First-principles data

[r²SCAN+rVV10] monoclinic Tl₃As₂Br₉ (Cm, #8): hole mass (at 8° from the normal to the ab plane) = 0.67 m_e, hole mass (along b) = 1.9 m_e, hole mass (at 8° from a) = 2.4 m_e
[r²SCAN with spin–orbit coupling] InTaO4 (Cmmm), holes: Seebeck coefficient at 900 K (doping 1e+18 per cm³) = 767 μV/K, Seebeck coefficient at 900 K (doping 1e+19 per cm³) = 569 μV/K, Seebeck coefficient at 900 K (doping 1e+20 per cm³) = 374 μV/K, Seebeck coefficient at 900 K (doping 1e+21 per cm³) = 205 μV/K
[r2SCAN meta-GGA] Ba2MgAg3As4 (P-4m2): volume = 23.7 Å³ per atom
[r²SCAN+rVV10 with HSE06 band edges] tetragonal MgCd₄S₅ (I4̄, #82), Li replacing Cd (Li_Cd): zero phonon line (electron capture at charge 0) = 2.10 eV, relaxation energy (electron capture at charge 0) = 0.59 eV, mean phonon energy (electron capture at charge 0) = 22 meV, lower bound on the Huang Rhys factor (electron capture at charge 0) = 26.9, classical barrier to nonradiative capture (electron capture at charge 0) = 0.95 eV, emission peak if radiative (electron capture at charge 0) = 1.50 eV
[r2SCAN meta-GGA] orthorhombic TmSnGe (Cmcm, #63): resistivity times mean free path along worst axis = 24.8 ×10⁻¹⁶ Ω m²
[r2SCAN meta-GGA] orthorhombic CdAsP (I2₁2₁2₁, #24), 300 K: lattice thermal conductivity (a) = 5.6 W/(m K), lattice thermal conductivity (b) = 3.3 W/(m K), lattice thermal conductivity (c) = 3.8 W/(m K)
[r2SCAN meta-GGA] tetragonal Ba₂AuZn₄Al₃ (P4̄m2, #115): mean Bader charge (Ba) = 1.21 e, mean Bader charge (Au) = -0.93 e, mean Bader charge (Zn) = -0.63 e, mean Bader charge (Al) = 0.34 e
[r²SCAN+rVV10 shifted to the HSE06 gap] monoclinic C₅H₁₁NNiO₇S (P2₁, #4): refractive index at long wavelengths = 1.65, electronic permittivity = 2.73, refractive index at 589 nm = 1.67, birefringence at long wavelengths = 0.057, birefringence at 589 nm = 0.063, Abbe number = 52
[r2SCAN meta-GGA] LiBiCu2O4 (P4/nmm): net magnetic moment = 0.00 μB per atom
[r²SCAN+rVV10 shifted to the HSE06 gap] monoclinic Sr₅SnSe₆ (C2/m, #12): refractive index at long wavelengths = 2.40, electronic permittivity = 5.76, refractive index at 589 nm = 2.57, birefringence at long wavelengths = 0.003, birefringence at 589 nm = 0.006, Abbe number = 10
[r²SCAN with spin–orbit coupling] monoclinic NaZnAsSe₃ (P2₁/m, #11): r2SCAN gap with the coupling = 1.36 eV
[r2SCAN meta-GGA] tetragonal Sc₃Mg₂Cu (P4/mmm, #123): width of hyperbolic range = 0.00 eV, mean interband ε2 from 800 to 2500 nm = 34
[r²SCAN+rVV10] triclinic C₂₀H₁₅FN₂O₂ (P1̄, #2): volume = 9.3 Å³ per atom
[r2SCAN meta-GGA] orthorhombic PbGeO₃ (lead metagermanate) (Cmc2₁, #36): shear modulus = 21 GPa, Young's modulus = 52 GPa
[r2SCAN meta-GGA] CuAl0.233Sc0.767O2 (P63/mmc), random alloy: volume = 12.0 Å³ per atom
[r²SCAN with spin–orbit coupling] triclinic Cu₂InAlSe₂S₂ (P1, #1), holes (remark: The undoped crystal's own electrons and holes change the coefficient by 10 μV/K or more up to 10¹⁸ per cm³ at 900 K, and the second set's often at heavier doping and lower temperature too. Those values hang on the gap, and on giving electrons and holes the same relaxation time. r2SCAN usually makes a gap too narrow. HSE06 gives these bands a gap of 1.71 eV): highest power factor over relaxation time (with a coefficient of at least 100 microvolt per K, 300 K) = 15 ×10¹⁰ W/(m K² s)